Simulation summary

Formula & Symmetry & Theory & Result \\
\hline
orthorhombic Br2OPbSn & Immm & PBEsol & unit-cell volume 503.2 Å³; number of atoms in the cell 20 \\
Nb2Ta2CN3 & Pm & r2SCAN & cell volume (8 atoms) 87.69 Å³ \\